compound  space group  functional  result
CsPbInSe3  Cmcm  DFT (PBE)  unit cell volume (Z = 4) 880.1 Å³
AgSnSb  F-43m  HISS+SOC  unit cell volume 314.7 Å³; number of atoms in the cell 12
C20H14O2  P-1  r²SCAN+rVV10  conventional cell volume 332.3 Å³; number of atoms in the cell 36
Sr2PtCu  R3m  r²SCAN+rVV10  volume of the conventional unit cell (hexagonal axes) 377.5 Å³; number of atoms in the cell 12; volume per atom 31.46 Å³